DFT results

O8Te3 [C2]; DFT-HSE06; unit cell volume 595.8 Å³; number of formula units Z 4; volume per atom 13.54 Å³
N5Sc2Zr3 [I4/mmm]; DFT-r2SCAN; unit cell volume 235.6 Å³; number of atoms in the cell 20
MgSiY [I4/mmm]; DFT-r2SCAN; unit cell volume 261.7 Å³; number of formula units Z 4; volume per atom 21.81 Å³
LuAP [Imma]; DFT-PBEsol; unit cell volume (Z = 4) 198.2 Å³
Ag2CaZn2 [I4/mmm]; DFT-r2SCAN; conventional cell volume (10 atoms) 200.6 Å³
Cl2GeY2 [P-3m1]; r²SCAN+rVV10; conventional cell volume 131.1 Å³; number of formula units Z 1
ThRh2 [P63/mmc]; DFT-PBEsol; unit cell volume (6 atoms) 110.4 Å³
Sr3Ag3Au2 [Cmcm]; DFT-r2SCAN; cell volume 857.0 Å³; number of atoms in the cell 32
Al2PtRh [P4/mmm]; MACE-MPA-0 (machine-learned potential); unit cell volume 56.34 Å³; number of formula units Z 1; volume per atom 14.09 Å³
Al9EuPt [P63/mmc]; PBE+U; cell volume (22 atoms) 416.5 Å³
GaInSe3 [R3m]; PBE+D4; unit cell volume (hexagonal axes) 379.3 Å³; number of formula units Z 3; volume per atom 25.28 Å³
AlI4Tl [P21]; DFT-PBE; volume of the unit cell 634.0 Å³; number of atoms in the cell 12; volume per atom 52.83 Å³
Cu3PtRuTa [R3m]; MACE-MPA-0 (machine-learned potential); conventional cell volume (hexagonal axes) 245.7 Å³; number of formula units Z 3
silicon carbide [Imm2]; DFT-PBE; unit cell volume (Z = 18) 385.2 Å³
beta-dimolybdenum nitride; BLYP; volume of the conventional unit cell 151.2 Å³; number of formula units Z 4
zircon-type yttrium orthovanadate; PW91; conventional cell volume 326.3 Å³; number of formula units Z 4
Cd4Se5Zn [R3m]; DFT-r2SCAN; volume of the unit cell (hexagonal axes, 30 atoms) 827.4 Å³
As6Br6O4S2 [C2]; r²SCAN+D4; cell volume 1051 Å³; number of formula units Z 2
BaN2Zr [I-42d]; DFT-r2SCAN; unit-cell volume 310.9 Å³; number of atoms in the cell 16
CoLi5Ni2Si4 [P-3m1]; DFT-PBEsol; unit cell volume (Z = 1) 136.3 Å³
CsO6ScSe2 [Pnma]; r²SCAN0; unit cell volume (Z = 4) 688.8 Å³
MgCoO2 [C2/m]; DFT-r2SCAN; unit-cell volume 375.6 Å³; number of atoms in the cell 40
BaCaOSe [P63mc]; DFT-HSE06; cell volume (8 atoms) 220.9 Å³
GaIn2N7Sc4 [I4mm]; PET-OMAD-S (machine-learned potential); volume of the unit cell 318.6 Å³; number of formula units Z 2
K2NaInI4 [P2/m]; r²SCAN+rVV10; volume of the unit cell (Z = 1) 322.0 Å³
CaCdNi4O8 [F-43m]; DFT (LDA); unit cell volume 591.5 Å³; number of atoms in the cell 56
Cu2InNi [P4mm]; DFT-r2SCAN; unit cell volume (4 atoms) 53.72 Å³
AsF4 [P1]; MACE-MPA-0+D3(BJ) (machine-learned potential); conventional cell volume (10 atoms) 160.7 Å³
Cl2HoI [C2/m]; r²SCAN+D4; unit-cell volume 555.4 Å³; number of formula units Z 4
AlPt [R-3m]; TPSS; volume of the unit cell (hexagonal axes) 89.42 Å³; number of atoms in the cell 6; volume per atom 14.90 Å³
elpasolite CuF6NaRb2; DFT-r2SCAN; unit cell volume 581.7 Å³; number of atoms in the cell 40; volume per atom 14.54 Å³
Ba3Cd2O4Br2 [I4/mmm]; DFT-HSE06; unit-cell volume 475.9 Å³; number of atoms in the cell 22; volume per atom 21.63 Å³